Computed values

| Compound | Symmetry | System | Functional | n at 589 nm (for ħω < direct Eg) | Optical birefringence at λ = 589 nm (provided ħω is below the direct bandgap) |
|---|---|---|---|---|---|
| zircon-type cerium(IV) silicate | - | gap: HSE06, wavelength: 589, thickness: 500 | r2SCAN with independent particles and HSE06's gap, at 589 nm | 2.19 | 0.046 |
| Tl2Ge2S5 | C2/c | gap: HSE06, wavelength: 589, thickness: 500 | r2SCAN with independent particles and HSE06's gap, at 589 nm | 2.56 | 0.007 |